First-principles data

DFT-r2SCAN gives Al2S2Te (I41md) a volume of the conventional unit cell of 513.5 Å³ and a number of atoms in the cell of 20. r2SCAN+rVV10 gives Na2Bi2Al3F17 (C2/m) a unit cell volume of 588.5 Å³, a number of atoms in the cell of 48 and a volume per atom of 12.26 Å³. MS2 predicts that marcasite-type RuAs2 (Pnnm) has a conventional cell volume of 98.82 Å³ and a number of formula units Z of 2. DFT-r2SCAN gives Cr<sub>2</sub>TiNbHf<sub>2</sub>N<sub>6</sub> (C2) a unit cell volume (Z = 2) of 249.8 Å³. PET-OMAD-S+D3(BJ) (machine-learned potential) predicts that As2S3 (C2/m) has a cell volume of 381.0 Å³ and a number of formula units Z of 4. DFT-PBEsol predicts that Mg4NbSO4 (I4/m) has a volume of the conventional unit cell (Z = 2) of 226.2 Å³ and a volume per atom of 11.31 Å³. PET-OMat-S+D3(BJ) (machine-learned potential) gives HfZr<sub>2</sub>S<sub>6</sub> (P-31m) a volume of the conventional unit cell of 195.4 Å³ and a number of atoms in the cell of 9. DFT-r2SCAN predicts that Ti<sub>3</sub>MoIr (I4mm) has a unit cell volume of 154.9 Å³ and a number of formula units Z of 2. AM05 gives AgCuS (Pnma) a unit cell volume of 202.7 Å³, a number of atoms in the cell of 12 and a volume per atom of 16.89 Å³. DFT (LDA) gives Cd<sub>2</sub>Zn<sub>3</sub>S<sub>4</sub>Se (Imm2) a unit cell volume of 425.9 Å³ and a number of atoms in the cell of 20. DFT-r2SCAN predicts that Na5AuBr4 (C2/m) has a conventional cell volume of 523.5 Å³ and a number of atoms in the cell of 20. EAM (force field) gives Pd7Au (C2/m) a conventional cell volume of 240.6 Å³, a number of atoms in the cell of 16 and a volume per atom of 15.04 Å³.